DFT results

Task: estimate the r2SCAN result for Si0.57Mg0.43O0.903N0.445 glass (remark: a learned potential made the glass).
Answer: formation energy -2.261 eV/atom